According to DFT (PBEsol), BaCaTi2O6 (Pmm2) has a conventional cell volume (10 atoms) of 121.6 Å³. At the hybrid DFT (HSE06) level, Mg5RhZn (#123) shows a conventional cell volume (7 atoms) of 138.5 Å³.